First-principles data

[r2SCAN] Tm(SO4)(OH) (space group P21/c), at 600 K: lattice thermal conductivity (a) = 1.2 W/(m K), lattice thermal conductivity (c) = 1.3 W/(m K)
[r2SCAN] cesium palladium fluoride (Cs2PdF6) (space group Fm-3m, cubic): electron effective mass = 3.28 m_e